Computed values

RbAlSe₂O₈ in #164 by r²SCAN → computed hydrostatic deformation potential of the lowest direct gap (dE/d ln V) -1.23 eV, bulk modulus (K) 23.4 GPa
Fm-3m Pt(111) on Fd-3m Si(111) by r²SCAN+rVV10 (remark: this method failed a lab check: work of separation) → work of interfacial separation 3.99 J/m²
iridium trifluoride in #167, Fᵢ, in the growth that favours it most by r²SCAN with HSE06 band edges → formation energy E_f of the defect with charge -1 for a Fermi level at the top of the valence band 4.08 eV
BaGa2Se4 in Cccm by r²SCAN+rVV10 → square root of the a-axis mean-square displacement of Se at 298 K 0.107 Å, √⟨u_b²⟩ of Se at 298 K 0.116 Å, 298 K rms displacement ⟨u_c²⟩^(1/2) of selenium atoms 0.116 Å
NaHfO₅P in #15 by r²SCAN + SOC → valence-band spin splitting 0.00 meV, VB spin-splitting coefficient α 0.00 eV Å, conduction-band spin splitting 0.00 meV, spin-splitting parameter α of the conduction band 0.00 eV Å
Ti₅Mn₃O₁₆ in #8 by r²SCAN+U → b-axis hole mass mh,b 5.9 m_0, effective mass of holes in a direction inclined at 18° to [101] 30 m_0
RhOsEuSi₂ in #119 by r²SCAN → per-atom electron population of the occupied Eu(5d) states 1.8, EF-referenced center of mass of the occupied Eu 5d partial DOS -3.50 eV, per-atom electron population of the occupied Eu(4f) states 6.7, EF-referenced center of mass of the occupied Eu 4f partial DOS -0.42 eV, per-atom electron population of the occupied Os(5d) states 7.2, EF-referenced center of mass of the occupied Os 5d partial DOS -2.72 eV
NpBa₂O₅ in #15 by r²SCAN → net magnetization 0.00 μB per atom
Co₇Zr₄Ge₆ in #229 by r²SCAN → average Bader charge of Zr 1.64 e, average Bader charge of Co -0.41 e, average Bader charge of Ge -0.61 e
amorphous HfO2 by r²SCAN+rVV10 (remark: a learned potential made the glass) → mass per unit volume 9.55 g/cm³
RhFeZr₂ in #225 by r²SCAN → saturation magnetisation μ_0M_s 0.18 T, DOS spin polarization at EF 61 %
Ca2AuGa12 in P4/mmm by r²SCAN → reflectance trough wavelength 700 nm, reflectivity at the bottom of the spectral dip 59 %